First-principles data

Compound	Symmetry	Functional	Volume of the conventional unit cell (36 atoms) [Å³]	Volume per atom [Å³]
Tl3NiCl5	Cmcm	r²SCAN+U	961.9	26.72